DFT results

* amorphous Zr33.33O66.67, substitutional Mg on the Zr site (Mg_Zr), mean value for the sites sampled: HSE06 (remark: this method missed its lab check; a learned potential made the glass) vertical transition level (-1 → -2) relative to the valence band maximum 2.76 eV, unrelaxed charge transition level, energy below E_CBM, -1 → -2 in the -1 geometry 2.45 eV
* amorphous Zr18.18Al18.18O63.64, substitutional Mn on the Zr site (Mn_Zr), mean value for the sites sampled: HSE06 (remark: this method missed its lab check; a learned potential made the glass) vertical transition level (-2 → -1) relative to the valence band maximum 1.29 eV, unrelaxed charge transition level, energy below E_CBM, -2 → -1 in the -2 geometry 3.98 eV
* amorphous Si40N40O20, antisite N on the O site (N_O), mean value for the sites sampled: HSE06 (remark: this method missed its lab check in oxides; a learned potential made the glass; only 1 of 6 sites gave a value) vertical transition level (+1 → 0) relative to the valence band maximum 4.30 eV, unrelaxed charge transition level, energy below E_CBM, +1 → 0 in the +1 geometry 0.41 eV
* amorphous Al25Si12.5O62.5, F interstitial defect (F_i), mean value for the sites sampled: HSE06 (remark: this method missed its lab check; a learned potential made the glass; HSE06 spreads holes too much in silica; only 2 of 6 sites gave a value) vertical transition level (0 → -1) relative to the valence band maximum 3.56 eV, unrelaxed charge transition level, energy below E_CBM, 0 → -1 in the 0 geometry 2.07 eV
* amorphous Si3N4, Na on Si's site, mean over sites: HSE06 (remark: this method missed its lab check in oxides; a learned potential made the glass; only 1 of 6 sites gave a value) vertical transition level (-2 → -1) relative to the valence band maximum 0.68 eV, unrelaxed charge transition level, energy below E_CBM, -2 → -1 in the -2 geometry 3.76 eV
* amorphous Ge33.33O66.67, missing O atom (v_O), mean value for the sites sampled: HSE06 (remark: this method missed its lab check; a learned potential made the glass; often inside a band) vertical transition level (+1 → +2) relative to the valence band maximum -0.01 eV, unrelaxed charge transition level, energy below E_CBM, +1 → +2 in the +1 geometry 5.23 eV, vertical transition level (0 → +1) relative to the valence band maximum -0.01 eV, unrelaxed charge transition level, energy below E_CBM, 0 → +1 in the 0 geometry 5.23 eV, vertical transition level (-1 → -2) relative to the valence band maximum 6.33 eV, unrelaxed charge transition level, energy below E_CBM, -1 → -2 in the -1 geometry -1.09 eV